Q: What does r²SCAN give for Ba2MgTeO6 (space group Fm-3m)?
A: The total spin moment per formula unit is 0.00 μB.

Q: What does GGA-PBEsol give for Ce3LuSSeTe2 (space group Pm) (remark: another spin order may be lower)?
A: The net moment m per formula unit is 2.70 μ_B.

Q: What does r²SCAN give for Ba5Sr5Ca2 (space group C2/m)?
A: The net moment is 0.00 μB/formula unit.

Q: What does r²SCAN give for Co4GeSi3 (space group Pm) (remark: another spin order may be lower)?
A: The total magnetic moment is 1.83 μB per formula unit.

Q: What does r²SCAN give for CsO2Sc (space group I-42d)?
A: The net moment per formula unit is 0.00 μB.

Task: estimate the r²SCAN result for Pa2Sn5Ge (space group P4/mmm) (remark: the magnetic order is undecided).
Answer: total spin moment 0.00 μB per formula unit

Task: estimate the r²SCAN result for Be3MgS6Zn2 (space group Pna21).
Answer: net moment m per formula unit 0.00 μ_B

Q: What does r²SCAN+rVV10 give for TaI5 (space group C2/m)?
A: The magnetic moment per formula unit is 0.00 μB.

Task: estimate the r²SCAN+rVV10 result for FeGe2Mn3 (space group Amm2).
Answer: total spin moment 0.00 μB per formula unit

Task: estimate the r²SCAN result for AsFe8S7 (space group P4mm).
Answer: net magnetic moment 0.00 μB/formula unit

Q: What does GGA-PBEsol give for BrN3Rb2 (space group I4/mmm)?
A: The net magnetic moment is 0.00 μB per formula unit.

Task: estimate the r²SCAN result for F7InLi2Ni (space group Imma).
Answer: net magnetic moment 0.00 μB per formula unit

Q: What does r²SCAN give for GeMnO3 (space group R-3) (remark: other calculations of this phase find no net moment)?
A: The total spin moment is 3.0 μB/formula unit.

Task: estimate the HSE result for In3LuO9Y2 (space group P63cm).
Answer: total spin moment 0.00 μB/formula unit

Task: estimate the rev-vdW-DF2 result for As4GeTe7 (space group P3m1).
Answer: total magnetic moment 0.00 μB per formula unit

Q: What does r²SCAN give for CdGa4Sb4Se (space group R3m)?
A: The total spin moment is 0.00 μB per formula unit.

Q: What does HSEsol give for K3V4O10(BO3) (space group P3)?
A: The total spin moment is 0.00 μB per formula unit.

Task: estimate the GGA-PBE result for As2KMnRb (space group Cmcm).
Answer: magnetic moment 0.00 μB per formula unit

Q: What does r²SCAN give for As3CsMn4 (space group P4/mmm)?
A: The net moment per formula unit is 0.00 μB.

Q: What does r²SCAN give for Ga4Pt4Si3Zn (space group P-43m)?
A: The net moment is 0.00 μB/formula unit.

Task: estimate the r²SCAN+rVV10 result for Ag2MgSr (space group Pnma).
Answer: magnetic moment 0.00 μB per formula unit

Task: estimate the r²SCAN result for F12Rb6Tc (space group P-1).
Answer: magnetic moment 2.95 μB per formula unit

Q: What does r²SCAN+rVV10 give for Nb3Se8Cl4 (space group P-1)?
A: The total spin moment is 0.00 μB per formula unit.

Task: estimate the r²SCAN+rVV10 result for Ni5SbTe2 (space group I4/mmm).
Answer: total spin moment per formula unit 0.00 μB